Computed values

Within r2SCAN, TaTi8 (I4/mmm, #139) is found to have a distance to the convex hull of 101 meV/atom, a cohesive energy of the solid of 4.95 eV per atom, a DOS at the Fermi level of 1.47 per eV per atom, a bare electronic specific heat coefficient γ of 31.23 mJ/(mol K²), a ρ_calc of 5.97 g cm⁻³ and a ΔE_f with SOC of 0.097 eV per atom.
Within r2SCAN, VTi3S4 (P2/m, #10) is found to have a distance to the convex hull of 87 meV/atom, a cohesive energy of the solid of 5.30 eV per atom, a DOS at the Fermi level of 0.57 per eV per atom, a bare electronic specific heat coefficient γ of 10.72 mJ/(mol K²) and a ρ_calc of 4.38 g cm⁻³.
Within r2SCAN, InZnMg2 (P4/mmm, #123) is found to have a distance to the convex hull of 55 meV/atom, a cohesive energy of the solid of 1.91 eV per atom, a DOS at the Fermi level of 0.34 per eV per atom, a bare electronic specific heat coefficient γ of 3.24 mJ/(mol K²) and a ρ_calc of 4.72 g cm⁻³.
HfRu2Ge (Fm-3m, #225) was studied in r2SCAN, where its distance to the convex hull equals 0.0 meV/atom, its cohesive energy of the solid equals 6.40 eV per atom, its DOS at the Fermi level equals 0.013 per eV per atom, its bare electronic specific heat coefficient γ equals 0.12 mJ/(mol K²), its ρ_calc equals 12.54 g cm⁻³ and its ΔE_f with SOC equals -0.697 eV per atom.
ThRb2CsBr8 (P2/m, #10) was studied in r2SCAN+rVV10, where its distance to the convex hull equals 37 meV/atom, its cohesive energy of the solid equals 3.57 eV per atom, its DOS at the Fermi level equals 0.05 per eV per atom, its bare electronic specific heat coefficient γ equals 1.3 mJ/(mol K²), its ρ_calc equals 4.46 g cm⁻³ and its ΔE_f with SOC equals -1.853 eV per atom.
Sr2PdSi3 (P6/mmm) was studied in r2SCAN, where its distance to the convex hull equals 0.0 meV/atom, its cohesive energy of the solid equals 4.32 eV per atom, its DOS at the Fermi level equals 0.33 per eV per atom, its bare electronic specific heat coefficient γ equals 4.62 mJ/(mol K²) and its ρ_calc equals 4.39 g cm⁻³.
YZrGe4 (Amm2) was studied in r2SCAN, where its distance to the convex hull equals 6 meV/atom, its cohesive energy of the solid equals 4.87 eV per atom, its DOS at the Fermi level equals 0.26 per eV per atom, its bare electronic specific heat coefficient γ equals 3.66 mJ/(mol K²) and its ρ_calc equals 6.59 g cm⁻³.
Within r2SCAN, In2Au3Ba8 (Cmmm, #65) is found to have a distance to the convex hull of 61 meV/atom, a cohesive energy of the solid of 2.93 eV per atom, a DOS at the Fermi level of 0.98 per eV per atom, a bare electronic specific heat coefficient γ of 30.2 mJ/(mol K²), a ρ_calc of 5.76 g cm⁻³ and a ΔE_f with SOC of -0.520 eV per atom.
AuRuLa2 (Amm2, #38) was studied in r2SCAN, where its distance to the convex hull equals 3 meV/atom, its cohesive energy of the solid equals 4.97 eV per atom, its DOS at the Fermi level equals 0.49 per eV per atom, its bare electronic specific heat coefficient γ equals 4.60 mJ/(mol K²), its ρ_calc equals 9.30 g cm⁻³ and its ΔE_f with SOC equals -0.581 eV per atom.
Within r2SCAN+rVV10, CaLa2N (P-3m1) is found to have a distance to the convex hull of 39 meV/atom, a cohesive energy of the solid of 4.64 eV per atom, a DOS at the Fermi level of 0.42 per eV per atom, a bare electronic specific heat coefficient γ of 3.92 mJ/(mol K²) and a ρ_calc of 4.61 g cm⁻³.
Rh2CrTi3 (Cmmm, #65) was studied in r2SCAN, where its distance to the convex hull equals 9 meV/atom, its cohesive energy of the solid equals 5.33 eV per atom, its DOS at the Fermi level equals 0.36 per eV per atom, its bare electronic specific heat coefficient γ equals 5.10 mJ/(mol K²) and its ρ_calc equals 7.79 g cm⁻³.
Nb3V3Sb2 (Pmm2) was studied in r2SCAN, where its distance to the convex hull equals 68 meV/atom, its cohesive energy of the solid equals 5.05 eV per atom, its DOS at the Fermi level equals 0.37 per eV per atom, its bare electronic specific heat coefficient γ equals 7.04 mJ/(mol K²), its ρ_calc equals 8.37 g cm⁻³ and its ΔE_f with SOC equals -0.251 eV per atom.
TcCdSr2O6 (P-1, #2) was studied in r2SCAN, where its distance to the convex hull equals 23 meV/atom, its cohesive energy of the solid equals 5.01 eV per atom, its DOS at the Fermi level equals 0.15 per eV per atom, its bare electronic specific heat coefficient γ equals 3.4 mJ/(mol K²) and its ρ_calc equals 5.92 g cm⁻³.
La4AsTe3 (Cmmm) was studied in r2SCAN+rVV10, where its distance to the convex hull equals 3 meV/atom, its cohesive energy of the solid equals 5.31 eV per atom, its DOS at the Fermi level equals 0.51 per eV per atom, its bare electronic specific heat coefficient γ equals 9.60 mJ/(mol K²), its ρ_calc equals 6.43 g cm⁻³ and its ΔE_f with SOC equals -1.869 eV per atom.
RhCoLaAs2 (P4/nmm, #129) was studied in r2SCAN, where its distance to the convex hull equals 30 meV/atom, its cohesive energy of the solid equals 4.90 eV per atom, its DOS at the Fermi level equals 0.47 per eV per atom, its bare electronic specific heat coefficient γ equals 5.55 mJ/(mol K²) and its ρ_calc equals 8.64 g cm⁻³.
Zr3TiBi2 (Immm) was studied in r2SCAN, where its distance to the convex hull equals 0.0 meV/atom, its cohesive energy of the solid equals 4.79 eV per atom, its DOS at the Fermi level equals 0.40 per eV per atom, its bare electronic specific heat coefficient γ equals 5.64 mJ/(mol K²), its ρ_calc equals 8.92 g cm⁻³ and its ΔE_f with SOC equals -0.371 eV per atom.
UNa4Te5 (I4/m, #87) was studied in r2SCAN+rVV10, where its distance to the convex hull equals 90 meV/atom, its cohesive energy of the solid equals 3.23 eV per atom, its DOS at the Fermi level equals 0.46 per eV per atom, its bare electronic specific heat coefficient γ equals 10.9 mJ/(mol K²), its ρ_calc equals 5.13 g cm⁻³ and its ΔE_f with SOC equals -0.939 eV per atom.
Within r2SCAN, Ag2Au2Zn (Cmc21) is found to have a distance to the convex hull of 51 meV/atom, a cohesive energy of the solid of 2.90 eV per atom, a DOS at the Fermi level of 0.24 per eV per atom, a bare electronic specific heat coefficient γ of 2.85 mJ/(mol K²), a ρ_calc of 13.02 g cm⁻³ and a ΔE_f with SOC of -0.086 eV per atom.
Within r2SCAN, Ca2Pt4GaSn3 (P-4m2) is found to have a distance to the convex hull of 60 meV/atom, a cohesive energy of the solid of 4.76 eV per atom, a DOS at the Fermi level of 0.46 per eV per atom, a bare electronic specific heat coefficient γ of 10.9 mJ/(mol K²), a ρ_calc of 9.97 g cm⁻³ and a ΔE_f with SOC of -0.784 eV per atom.
Within r2SCAN, Zn2Ag4Y3 (C2/m, #12) is found to have a distance to the convex hull of 44 meV/atom, a cohesive energy of the solid of 3.29 eV per atom, a DOS at the Fermi level of 0.64 per eV per atom, a bare electronic specific heat coefficient γ of 13.59 mJ/(mol K²) and a ρ_calc of 7.21 g cm⁻³.
Zr3Mn2Ga (P4/mmm) was studied in r2SCAN, where its distance to the convex hull equals 142 meV/atom, its cohesive energy of the solid equals 4.60 eV per atom, its DOS at the Fermi level equals 0.58 per eV per atom, its bare electronic specific heat coefficient γ equals 8.16 mJ/(mol K²) and its ρ_calc equals 6.65 g cm⁻³.
LaAgAl2 (R-3m) was studied in r2SCAN, where its distance to the convex hull equals 17 meV/atom, its cohesive energy of the solid equals 3.94 eV per atom, its DOS at the Fermi level equals 0.51 per eV per atom, its bare electronic specific heat coefficient γ equals 4.80 mJ/(mol K²) and its ρ_calc equals 5.88 g cm⁻³.
Nb2P (Pnma) was studied in r2SCAN, where its distance to the convex hull equals 56 meV/atom, its cohesive energy of the solid equals 6.29 eV per atom, its DOS at the Fermi level equals 0.52 per eV per atom, its bare electronic specific heat coefficient γ equals 3.63 mJ/(mol K²) and its ρ_calc equals 7.57 g cm⁻³.
VNi5Rh6 (Immm) was studied in r2SCAN, where its distance to the convex hull equals 51 meV/atom, its cohesive energy of the solid equals 5.14 eV per atom, its DOS at the Fermi level equals 0.98 per eV per atom, its bare electronic specific heat coefficient γ equals 27.7 mJ/(mol K²) and its ρ_calc equals 10.63 g cm⁻³.